crystal, symmetry, system, method, remark, result
CsReF6, R-3, -, r²SCAN and HSE06, -, static relative permittivity 5
Ni2AuZn, P4/mmm, "neutral Ni vacancy, 32-atom cell, from the pure elements", PET-OMat-S (machine-learned potential), -, formation energy E_f 0.5 eV
romarchite (tin monoxide), -, indium–potassium defect pair (In_Sn–K_Sn), hybrid DFT (HSE06), -, pair binding energy for Fermi level at the valence band maximum (positive if bound) 0.14 eV; pair binding energy for Fermi level in the middle of the gap (positive if bound) -0.13 eV; pair binding energy for Fermi level at the conduction band minimum (positive if bound) -0.13 eV; pair binding energy for neutral defects (positive if bound) 0.14 eV
LaCoNiGa₅, "Imm2, No. 44", -, SevenNet-l3i5 (machine-learned potential), -, S-wave velocity of the polycrystalline material 1.860 km s⁻¹; Debye temperature from elastic constants 242.4 K
Sr2Ru4Ge2AsP, Amm2, +1% biaxial strain in the (100) plane, MGGAC, -, DOS near EF (about ±0.2 eV) 0.435 states/eV per atom
glassy Si₂N₂O, -, "substitutional phosphorus impurity at the oxygen site (P_O), mean over sites", hybrid DFT (HSE06), this method missed its lab check in oxides; a learned potential made the glass, vertical trap level above the valence band edge for q = +1 → 0 3.95 eV; vertical (Franck–Condon) +1 → 0 transition level below the CBM 0.74 eV; vertical trap level above the valence band edge for q = 0 → -1 3.22 eV; vertical (Franck–Condon) 0 → -1 transition level below the CBM 1.46 eV; vertical trap level above the valence band edge for q = -1 → 0 1.22 eV; vertical (Franck–Condon) -1 → 0 transition level below the CBM 3.48 eV
BaSbF, P21/m, -, r²SCAN+rVV10, -, occupation n_2p per F atom 5.7; band center ε_2p − EF of occupied F states -6.82 eV
La₂RhZn₅, "Cmcm, No. 63", -, DFT (r2SCAN), -, mean Bader effective charge QB of La 1.44 e; mean Bader effective charge QB of Rh -1.29 e; mean Bader effective charge QB of Zn -0.32 e
ZnSnS2, Pmmm, -, PET-OMat-S (machine-learned potential), -, cell volume per atom 21 A^3/atom
SrAg₂SiSe₄, "I222, No. 23", -, r²SCAN+rVV10, -, nearest-neighbour bond length d(Si–Se) 2.28 Å; nearest-neighbour bond length d(Ag–Se) 2.60 Å; nearest-neighbour bond length d(Sr–Se) 3.25 Å
Ca₂AuGa₇, "P4̄m2, No. 115", -, DFT (r2SCAN), -, product of resistivity and electron mean free path along the least favourable axis 59.5 ×10⁻¹⁶ Ω m²
CsNaIn₂Br₄, "P2/m, No. 10", -, MACE-MPA-0 (machine-learned potential), -, min. optical phonon freq. at Γ (imag. as negative) -44.88 cm⁻¹